First-principles data

[HSE06] amorphous MgAl2O4, Ge on Al's site (remark: this method failed its lab check; a learned potential made the glass): CTL standard deviation across sites, (+1/0), relative to E_VBM = 0.40 eV, CTL standard deviation across sites, (0/-1), relative to E_VBM = 0.33 eV, CTL standard deviation across sites, (+1/-1), relative to E_VBM = 0.34 eV
[r²SCAN+rVV10] Zr(0001) on YF3(001) (β-YF3 structure) (remark: this method failed a lab check: a work of adhesion's change between two substrates): work of separation = 1.26 J/m², Wad (capped at 2γ_metal) = 1.26 J/m², Young contact angle θY = 111 °
[r2SCAN] Ba-Ag-Ga compound BaAg2Ga3 [Cmcm]: product of resistivity and electron mean free path along the least favourable axis = 59.8 ×10⁻¹⁶ Ω m²
[TM] LaGe2TaO8 [I-4], Al substituting for Ge (site 1 of 2), 1 in 4 (remark: doubtful: it includes the strain energy of another functional's geometry): energy of substitution = -1.24 eV